Computed values

crystal & space group & theory & compression modulus [GPa] \\
\hline
SrAu₂Al₃ & P6/mmm & HSE06 & 85 \\
HfTi₄Mn & C2/m & r2SCAN & 130 \\
ZrCu₄Cd & F4̄3m & HSE06 & 125 \\
Ni₂Ti₃Cu₃Al₂ & Pm & MACE-MPA-0 (machine-learned potential) & 130 \\
Fe₃Co & I4/mmm & r2SCAN & 199 \\
Hg₃SeS₂ & C2 & r2SCAN+rVV10 & 25 \\
MgIrPd₂B & P4/mmm & r2SCAN & 180 \\
Mg4In5Al & P4/m & r2SCAN & 48 \\
ThGa & Pnma & r2SCAN & 80 \\
MgAs₂P₂ & P2₁/c & PET-MAD-S 1.6+D3(BJ) (machine-learned potential) & 74 \\
MnCoNiTl & F4̄3m & HSE06 & 95 \\
ThTiO₄ & I4₁/a & r2SCAN & 176 \\